Computed values

When TiCoGe₂ (Pbam) is calculated with r2SCAN, the stiffness coefficient c11 is 243 GPa, the stiffness coefficient c12 is 85.5 GPa, the stiffness coefficient c13 is 94.0 GPa, the stiffness coefficient c22 is 255 GPa, the stiffness coefficient c23 is 106 GPa and the stiffness coefficient c33 is 331 GPa.
When O vacancy in Ba4Ta2O9 (P63/m) (site 6h at 0.47 0.05 0.25) is calculated with r²SCAN with HSE06 band edges (remark: From another starting structure this defect rearranged the whole cell, so a lower form exists, its energies are upper limits, and its levels may be wrong), the zero-phonon line for hole capture in charge state +1 is 3.18 eV, the lattice reorganization energy λ (h⁺ capture, initial q = +1) is 1.20 eV, the average phonon energy for hole capture in charge state +1 is 49 meV, the lower bound on the Huang–Rhys factor S for hole capture in charge state +1 is 24.4, the classical hole capture barrier from the configuration coordinate diagram (initial charge +1) is 0.82 eV and the Eem (radiative h⁺ capture, initial charge +1) is 1.98 eV.
We ran HSEsol on orthorhombic Sr₂Si (Pnma) (remark: without LO-TO splitting) and found that its maximum zone-center phonon frequency (no LO-TO splitting) is 238 cm^-1.
When A-site-ordered BaNdMn₂O₆ is calculated with LDA+U+SOC, the DOS near EF (about ±0.2 eV) is 0.222 states/eV per atom and the maximum site-projected spin moment is 2.923 Bohr magnetons.
When a (102)-oriented surface of HgBeTe₂ (I-42d) (terminated by Te over Hg₂Be₂Te₂, from the bulk band edges) is calculated with HSE06, the surface IP is 5.5 eV.
We ran r2SCAN on Ti₂RhIr₅ (Amm2) and found that its Rh-site Vzz is 1.78 ×10²¹ V/m².
We ran MACE-MPA-0+D3(BJ) (machine-learned potential) on CdHgZn2Se4 (I-4) and found that its aggregate shear-wave velocity VS is 1.653 km/s and its Debye temperature ΘD from the average sound velocity is 187.6 K.
When Nb6PtPb (F4132) is calculated with r2SCAN, the enthalpy of formation is -0.2 eV per atom.
When the Ta₂C(01-11)/CdZnTe₂(100) [zincblende (110)] interface is calculated with r²SCAN+rVV10, the shortest distance across the interface is 2.55 Å and the interfacial dipole energy is 0.42 eV.
When Au3Ag2Zn (Cmmm) is calculated with PET-MAD-S 1.6 (machine-learned potential), the lowest zone-centre optic mode frequency (negative when imaginary) is 44.69 cm^-1.
We ran r2SCAN on Ag₈Zn₂Ga (C2/m) and found that its Ag 4d PDOS per atom integrated over occupied states is 9.8, its occupied Ag 4d band center relative to the Fermi level is -5.07 eV, its Zn 3d PDOS per atom integrated over occupied states is 10, its occupied Zn 3d band center relative to the Fermi level is -7.73 eV, its Ga 4s PDOS per atom integrated over occupied states is 1.5 and its occupied Ga 4s band center relative to the Fermi level is -6.28 eV.
When La₂MgCo (P4/mmm) is calculated with r2SCAN, the perceptual lightness L* is 80, the colour parameter a* is -1, the CIE 1976 b* coordinate is -3 and the C*ab is 3.
We ran BLYP on MnPS₃ (C2/m) (remark: it relaxed far from the starting structure) and found that its enthalpy of formation is -0.4 eV per atom.
When amorphous Hf52Al48 oxide is calculated with r2SCAN (remark: a learned potential made the glass), the static relative permittivity εr is 14.849.
We ran r²SCAN with spin–orbit coupling on holes in the valence band of Lu₃BC₃ (Cmcm) (remark: The undoped crystal's own electrons and holes change the coefficient by 10 μV/K or more up to 10²¹ per cm³ at 300 K, up to 10²¹ at 600 K and up to 10²¹ at 900 K, and the second set's often at heavier doping and lower temperature too. Those values, of which some even have their sign reversed, hang on the overlap, and on giving electrons and holes the same relaxation time. r2SCAN can close a real gap) and found that its Seebeck coefficient (1e+21 cm⁻³ doping, 900 K) is 7 μV/K.
We ran r²SCAN+rVV10 on the Os(0001)/Sr-terminated SrZrO₃(101) (orthorhombic perovskite type) interface and found that its equilibrium interfacial distance d0 is 2.44 Å.
When Pt₂AuAl (P4/mmm) is calculated with HSE12, the theoretical bandgap is 0.0 eV.
We ran r²SCAN+rVV10 on InBrF (C2/m) and found that its monolayer thickness t (top to bottom atomic plane) is 5.22 Å, its centre-to-centre layer separation in the crystal is 7.72 Å and its shortest interatomic distance between layers is 3.86 Å.
When AgIn₅Te₄Se₄ (P-42m) is calculated with r²SCAN and r²SCAN+rVV10, the highest polar longitudinal optical phonon frequency is 214 cm^-1.
We ran r2SCAN on Mn₄Fe₃Ga₂ (P-1) and found that its 3d-projected local density of states at the Fermi level per eV per manganese atom is 0.42, its 3d-projected local density of states at the Fermi level per eV per iron atom is 0.57, its 4s-projected local density of states at the Fermi level per eV per gallium atom is 0.035 and its 4p-projected local density of states at the Fermi level per eV per gallium atom is 0.29.
We ran PBEsol on BaAg2S2 (P-3m1) and found that its C33 is 104.5 GPa, its C44 is 11.67 GPa, its Voigt-Reuss-Hill Poisson ratio ν_VRH is 0.354, its polycrystalline P-wave velocity is 3.829 km/s, its aggregate shear-wave velocity VS is 1.821 km/s and its Debye temperature ΘD from the average sound velocity is 215.1 K.
We ran LDA on a 2D sheet of GaGeSe (R-3m) (1-layer-thick film) and found that its cleavage energy Ecl is 0.2 J m⁻².
When BaSrCu₃O₅ (Amm2) (ε_biax = -3% in the (001) plane) is calculated with r²SCAN+rVV10, the theoretical bandgap is 0.0 eV.
We ran r²SCAN+rVV10 with HSE06 band edges on MoSeTe on WSSe (remark: this method failed a lab check: barrier for holes) and found that its hole barrier from the bottom layer into the top layer is -0.202 eV.
When a random solid solution of MgSi(P₁₋ₓAsₓ)₂ (x = 0.8835) (I-42d) is calculated with HSE06, the theoretical band gap with SOC is 1.77 eV and the theoretical band gap bowing parameter is 0.20 eV.
When Ca₂YAgAu₂In₃ (Amm2) is calculated with r2SCAN, the bare conduction-electron plasma energy Ep is 3.98 eV, the minimum unscreened ħω_p over polarizations is 3.15 eV, the energy of the lowest-lying plasmon is 11.52 eV, the −ε1/ε2 at 633 nm is 0.52, the solar absorptance αs (opaque) is 37 % and the light transmittance τv of a 10 nm layer is 29 %.
We ran MS1 on a (0001)-oriented slab of Rh₂Pd₃ (approx. thickness: 11 Å, orientation: {111} (parent cubic basis), substitution: Co for outermost Rh) (remark: doubtful: the cell isn't fully relaxed) and found that its work function is 4.8 eV.
We ran r2SCAN on spinel Tm₂CdS₄ and found that its mean phonon frequency ⟨ω⟩ for Tm atoms is 105 cm^-1, its mean phonon frequency ⟨ω⟩ for Cd atoms is 100 cm^-1 and its mean phonon frequency ⟨ω⟩ for S atoms is 240 cm^-1.
We ran r²SCAN+U on Gd₃MoO₇ (P2₁2₁2₁) and found that its E(VB) − E(VB−1) in the spin channel of the valence-band maximum is 0.00 eV.
We ran PET-OMAD-S (machine-learned potential) on Sc₃AlB₈ (P6/mmm) and found that its modulus of rigidity (Hill average) is 170.7 GPa, its Hill-averaged Young's modulus is 387.6 GPa, its C11 is 487.6 GPa, its C12 is 57.45 GPa, its C13 is 44.15 GPa and its C33 is 349.4 GPa.
When Sc vacancy in ScVO4 (Cmcm) is calculated with r²SCAN with HSE06 band edges (remark: further charges may be stable), the triple acceptor level (−2/−3) above Ev is 1.66 eV and the triple acceptor level (−2/−3) below Ec is 2.97 eV.
When BaFeSn₂F₈ (P-1) is calculated with r²SCAN+U, the Weiss temperature is -0.80 K.